Simulation summary

r2SCAN+U predicts that Sr4Fe6O13 in Iba2 has a mean Bader charge (Sr) of 1.61 e, a mean Bader charge (Fe) of 1.83 e and a mean Bader charge (O) of -1.34 e.
r2SCAN+rVV10 gives tetragonal BaTl2Sb in P4mm, tetragonal an absorption of a small sphere in water (400 to 700 nm) of 10 μm²/μm³ and an absorption of a small sphere in water (700 to 1350 nm) of 2.7 μm²/μm³.
DFT (r2SCAN) predicts that the (110) surface plane of silica sodalite (silicon(IV) oxide) has a surface energy of 0.50 J/m2. In experiments on SiO2 (amorphous), the mean surface energy is 0.259 J/m² (296 K, heat of solution).
DFT (r2SCAN) gives monoclinic Y2Pd2Ga3 in C2/m, monoclinic (remark: metallic, and in good metals electrons carry most of the heat) a bulk over shear modulus of 2.41, a longitudinal sound speed of 4.64 km/s, a transverse sound speed of 2.40 km/s, a mean sound speed of 2.68 km/s, a Debye temperature of 300 K and a minimum lattice thermal conductivity of 0.74 W/(m K).
DFT (r2SCAN) gives monoclinic Na3GaS3 in P21/c, monoclinic a volume of 22.4 Å³/atom.
DFT (r2SCAN) gives vaterite-type erbium borate in C2/c, monoclinic a mean Bader charge (Er) of 2.26 e, a mean Bader charge (B) of 2.44 e and a mean Bader charge (O) of -1.57 e.
DFT (r2SCAN) predicts that rock-salt magnesium monosulfide (at 600 K) has a cubic forces at classical thermal displacements percent of harmonic of 26, a four phonon percent of heat carrying phonons scattering of 31 and a tunnelling percent of conductivity of 5.
DFT (r2SCAN) predicts that Ca3P3N7 in P2/c has an energy above hull of 16 meV/atom, a cohesive energy of 5.00 eV/atom and a density of 3.22 g/cm³.
DFT (r2SCAN) gives monoclinic calcium metaantimonate (CaSb2O6) in C2/m, monoclinic a formation energy of -1.94 eV/atom.
r2SCAN shifted to the HSE06 gap predicts that tetragonal Ag2MgSnS4 in I-4, tetragonal has a refractive index at long wavelengths of 2.37, an electronic permittivity of 5.62, a refractive index at 589 nm of 2.66, a birefringence at long wavelengths of 0.027, a birefringence at 589 nm of 0.049 and an onset of direct absorption at 1 per μm of 2.03 eV.
r2SCAN+rVV10 gives hexagonal CsHoS2 in P63/mmc, hexagonal an electron density of states mass of 1.1 m_e, an effective density of conduction states at 300 K of 3e+19 per cm³, a distance to the next conduction band of 0.35 eV, a hole mass of 1.2 m_e, a hole density of states mass of 3.6 m_e and an effective density of valence states at 300 K of 1.7e+20 per cm³.
DFT-PBEsol predicts that cubic PdPt3Si8 in Pm-3m, cubic (remark: doubtful) has a refractive index at 589 nm of 3.657 and a refractive index at 193 nm of 2.133.